Simulation summary

| formula | space group | method | remark | result |
|---|---|---|---|---|
| Cu₂CdGeTe₂S₂ | Fmm2 | r2SCAN + SOC | The undoped crystal's own electrons and holes change the coefficient by 10 μV/K or more up to 10¹⁸ per cm³ at 300 K, up to 10¹⁹ at 600 K and up to 10²⁰ at 900 K, and the second set's often at heavier doping and lower temperature too. Those values, of which some even have their sign reversed, hang on the gap, and on giving electrons and holes the same relaxation time. r2SCAN usually makes a gap too narrow. HSE06 gives these bands a gap of 0.72 eV | intrinsic carrier concentration at 300 K 1.3e+17 per cm³; intrinsic carrier concentration at 600 K 3.9e+18 per cm³; intrinsic carrier concentration at 900 K 1.8e+19 per cm³ |
| Cd₂GeP₄ | Pnma | r2SCAN + SOC | The undoped crystal's own electrons and holes change the coefficient by 10 μV/K or more up to 10¹⁸ per cm³ at 900 K, and the second set's often at heavier doping and lower temperature too. Those values hang on the gap, and on giving electrons and holes the same relaxation time. r2SCAN usually makes a gap too narrow. HSE06 gives these bands a gap of 1.26 eV | intrinsic carrier concentration at 600 K 1.6e+16 per cm³; intrinsic carrier concentration at 900 K 5.6e+17 per cm³ |
| neodymium ditelluride (NdTe₂) | P4/nmm | r2SCAN + SOC | The undoped crystal's own electrons and holes change the coefficient by 10 μV/K or more up to 10²⁰ per cm³ at 300 K, up to 10²¹ at 600 K and up to 10²¹ at 900 K, and the second set's often at heavier doping and lower temperature too. Those values, of which some even have their sign reversed, hang on the overlap, and on giving electrons and holes the same relaxation time. r2SCAN can close a real gap | intrinsic carrier concentration at 300 K 2.7e+21 per cm³; intrinsic carrier concentration at 600 K 2.7e+21 per cm³; intrinsic carrier concentration at 900 K 2.7e+21 per cm³ |
| GeSeS | Pmm2 | r2SCAN + SOC | The undoped crystal's own electrons and holes change the coefficient by 10 μV/K or more up to 10¹⁸ per cm³ at 300 K, up to 10¹⁹ at 600 K and up to 10²⁰ at 900 K, and the second set's often at heavier doping and lower temperature too. Those values, of which some even have their sign reversed, hang on the gap, and on giving electrons and holes the same relaxation time. r2SCAN usually makes a gap too narrow. HSE06 gives these bands a gap of 0.92 eV | intrinsic carrier concentration at 300 K 5.2e+16 per cm³; intrinsic carrier concentration at 600 K 2.9e+18 per cm³; intrinsic carrier concentration at 900 K 1.6e+19 per cm³ |
| Cu3TaTe3Se | R3m | r2SCAN + SOC | The undoped crystal's own electrons and holes change the coefficient by 10 μV/K or more up to 10¹⁸ per cm³ at 900 K, and the second set's often at heavier doping and lower temperature too. Those values hang on the gap, and on giving electrons and holes the same relaxation time. r2SCAN usually makes a gap too narrow. HSE06 gives these bands a gap of 1.60 eV | intrinsic carrier concentration at 600 K 1.1e+15 per cm³; intrinsic carrier concentration at 900 K 1.1e+17 per cm³ |
| half-Heusler NbRuSb | - | r2SCAN + SOC | The undoped crystal's own electrons and holes change the coefficient by 10 μV/K or more up to 10¹⁸ per cm³ at 600 K and up to 10¹⁹ at 900 K, and the second set's often at heavier doping and lower temperature too. Those values, of which some even have their sign reversed, hang on the gap, and on giving electrons and holes the same relaxation time. HSE06 gives these bands a gap of 1.00 eV | intrinsic carrier concentration at 300 K 7.4e+14 per cm³; intrinsic carrier concentration at 600 K 5e+17 per cm³; intrinsic carrier concentration at 900 K 6e+18 per cm³ |
| ZrTi2Ni9 | R-3m | r2SCAN + SOC | The undoped crystal's own electrons and holes change the coefficient by 10 μV/K or more up to 10²¹ per cm³ at 300 K, up to 10²¹ at 600 K and up to 10²¹ at 900 K, and the second set's often at heavier doping and lower temperature too. Those values, of which some even have their sign reversed, hang on the overlap, and on giving electrons and holes the same relaxation time. HSE06 gives these bands no gap | intrinsic carrier concentration at 300 K 8.9e+20 per cm³; intrinsic carrier concentration at 600 K 1e+21 per cm³; intrinsic carrier concentration at 900 K 1.2e+21 per cm³ |
| AgRhGeS₄ | Imma | HSE06 + SOC | - | intrinsic carrier concentration at 900 K 1.1e+16 per cm³ |
| Ba₄AsPO | Cmcm | r2SCAN + SOC | The undoped crystal's own electrons and holes change the coefficient by 10 μV/K or more up to 10¹⁸ per cm³ at 900 K, and the second set's often at heavier doping and lower temperature too. Those values hang on the gap, and on giving electrons and holes the same relaxation time. r2SCAN usually makes a gap too narrow. HSE06 gives these bands a gap of 1.19 eV | intrinsic carrier concentration at 600 K 4.9e+15 per cm³; intrinsic carrier concentration at 900 K 2.4e+17 per cm³ |
| anti-K2NiF4-type Ca₄Bi₂O | - | HSE06 + SOC | - | intrinsic carrier concentration at 600 K 3.4e+15 per cm³; intrinsic carrier concentration at 900 K 1.2e+17 per cm³ |
| InGeTe3 | P-31m | HSE06 + SOC | - | intrinsic carrier concentration at 600 K 1.7e+16 per cm³; intrinsic carrier concentration at 900 K 5.8e+17 per cm³ |
| CaGe3S4 | Cmcm | HSE06 + SOC | - | intrinsic carrier concentration at 600 K 4.3e+14 per cm³; intrinsic carrier concentration at 900 K 3.4e+16 per cm³ |